Calculations on Be2FrBO3F2 (space group R32) with r2SCAN yield a cell volume per atom of 14 Å3/atom.